Crystal & Symmetry & System & Functional & Surface energy γ [J/m^2] \\
\hline
Ba(OH)₂·H₂O(010) surface & Pmc2₁, #26 & OH-terminated, with 2 H beneath & r²SCAN+rVV10 & 0.36 \\
ordered K₀.₅Na₀.₅MgF₃(211) surface & Fm3̄m, #225 & - & r²SCAN+rVV10 & 0.98 \\